{"formula": "In₂Ga₃As₃S₃", "sg": "P31m", "case": "temperature: 300", "xc": "r2SCAN meta-GGA", "lattice contribution to the thermal conductivity at room temperature, maximized over direction (Boltzmann equation, r2SCAN functional) [W/(m K)]": 9.68, "mean κ_lat at room temperature with no phonon–isotope scattering (r2SCAN phonon BTE) [W/(m K)]": 9.46, "r2SCAN BTE 4ph share of heat-carrying phonon scattering at room temperature [%]": 7.4, "Λ50 at room temperature (phonon BTE, r2SCAN) [nm]": 197.0, "r2SCAN phonon thermal conductivity in the a direction at room temperature from Boltzmann transport theory [W/(m K)]": 9.28, "b-axis κl at room temperature obtained by solving the BTE with the r²SCAN functional [W/(m K)]": 9.28}
{"formula": "KTlBaF₆", "sg": "P3̄1c", "xc": "HSE06 hybrid DFT", "calculated energy band gap [eV]": 5.77}